When NaBa<sub>2</sub>O<sub>6</sub>Br (Fm-3m, #225) is calculated with PBEsol, the conventional cell volume is 541.8 Å³, the number of atoms in the cell is 40 and the volume per atom is 13.55 Å³.

We ran PET-OMat-S (machine-learned potential) on cubic barium zirconate and found that its conventional cell volume (5 atoms) is 75.95 Å³ and its volume per atom is 15.19 Å³.

When CSi<sub>4</sub> (C2/m, #12) is calculated with PBEsol, the unit cell volume (Z = 4) is 310.4 Å³ and the volume per atom is 15.52 Å³.

We ran PBE on Ir<sub>2</sub>RhAl<sub>3</sub> (P-3m1, #164) and found that its cell volume is 81.98 Å³, its number of atoms in the cell is 6 and its volume per atom is 13.66 Å³.

When MgZnF<sub>4</sub> (I4<sub>1</sub>/amd, #141) is calculated with PET-OMat-S+D3(BJ) (machine-learned potential), the conventional cell volume is 251.3 Å³ and the number of formula units Z is 4.

When B2NAs (P-4m2) is calculated with PBE, the conventional cell volume (4 atoms) is 38.70 Å³.

We ran HSE06 on BaSr<sub>3</sub>Mg<sub>2</sub>SbAs<sub>3</sub> (Cm, #8) and found that its unit-cell volume is 625.6 Å³, its number of formula units Z is 2 and its volume per atom is 31.28 Å³.

We ran r2SCAN on GdMnC2 (Amm2) and found that its conventional cell volume (8 atoms) is 104.6 Å³ and its volume per atom is 13.07 Å³.

We ran r2SCAN on Zr<sub>3</sub>ScAg<sub>4</sub>Ga<sub>4</sub> (C2/m, #12) and found that its volume of the conventional unit cell (Z = 2) is 440.0 Å³ and its volume per atom is 18.33 Å³.

When CsFePO5 (P-1) is calculated with r2SCAN+U, the unit cell volume (16 atoms) is 267.5 Å³.

When C14H14B2N2O12Pt (P-1) is calculated with rVV10, the cell volume (Z = 1) is 442.6 Å³.

When La2Ag4AlGa (R-3m) is calculated with PBE, the cell volume V (hexagonal axes) is 543.8 Å³ and the number of atoms in the cell is 24.

When CaPtAl (Pnma, #62) is calculated with PET-OMat-S (machine-learned potential), the unit-cell volume is 243.8 Å³ and the number of atoms in the cell is 12.

When TaMoN<sub>2</sub> (P-6m2, #187) is calculated with PBE, the unit-cell volume is 42.27 Å³, the number of atoms in the cell is 4 and the volume per atom is 10.57 Å³.

We ran PBEsol on cubic rubidium niobate and found that its volume of the unit cell (5 atoms) is 65.25 Å³ and its volume per atom is 13.05 Å³.

When IrSn<sub>4</sub> (Ccce, #68) is calculated with r2SCAN, the unit cell volume is 463.8 Å³, the number of formula units Z is 4 and the volume per atom is 23.19 Å³.

We ran PBEsol on SrAl<sub>2</sub>Ge<sub>2</sub> (Fmmm, #69) and found that its unit cell volume (20 atoms) is 428.0 Å³.

When MgZn<sub>5</sub>O<sub>6</sub> (P31m, #157) is calculated with rigid-ion Morse (force field), the cell volume (12 atoms) is 140.4 Å³.

When ZrBrCl (R3m, #160) is calculated with r2SCAN+rVV10, the volume of the conventional unit cell (hexagonal axes, 36 atoms) is 832.3 Å³.

When Ru3Ir2PdNi6 (Pmm2) is calculated with PBEsol, the volume of the unit cell (Z = 1) is 146.1 Å³.

We ran r2SCAN+D3(BJ)-ATM on Na<sub>2</sub>SiMoN<sub>4</sub> (I-4, #82) and found that its conventional cell volume (Z = 2) is 213.1 Å³.

We ran r2SCAN on Ta<sub>3</sub>Nb<sub>2</sub>C<sub>5</sub> (R-3m, #166) and found that its unit cell volume (hexagonal axes) is 338.0 Å³ and its number of formula units Z is 3.

When K2O8IBr (I-4m2) is calculated with LDA, the volume of the unit cell is 385.4 Å³ and the number of atoms in the cell is 24.

We ran PET-OMat-S (machine-learned potential) on PdNiAuZn (F-43m) and found that its cell volume (16 atoms) is 229.8 Å³ and its volume per atom is 14.36 Å³.

We ran PBEsol on Cs<sub>3</sub>In<sub>3</sub>P<sub>2</sub> (R-3m, #166) and found that its cell volume V (hexagonal axes, 24 atoms) is 766.3 Å³ and its volume per atom is 31.93 Å³.

When ZrTa<sub>2</sub>WC<sub>4</sub> (Cmmm, #65) is calculated with r2SCAN, the unit cell volume (Z = 2) is 180.6 Å³.

When KInTe2 (I4/mcm) is calculated with r2SCAN+rVV10, the unit cell volume is 542.4 Å³ and the number of atoms in the cell is 16.

When CdPb2Se3 (P-3m1) is calculated with PBEsol, the unit cell volume (6 atoms) is 157.4 Å³.

When La<sub>3</sub>Ru<sub>2</sub>NiSn<sub>3</sub> (P-62m, #189) is calculated with LDA, the conventional cell volume (9 atoms) is 191.2 Å³.

We ran r2SCAN on Ag<sub>2</sub>Al (P-62m, #189) and found that its volume of the unit cell (9 atoms) is 148.0 Å³ and its volume per atom is 16.45 Å³.

We ran r2SCAN+U on Cs<sub>2</sub>FeBO<sub>4</sub> (F-43m, #216) and found that its cell volume (Z = 4) is 481.6 Å³.

When CoAgNi (P3m1, #156) is calculated with vdW-DF (remark: doubtful), the volume of the unit cell (3 atoms) is 42.62 Å³.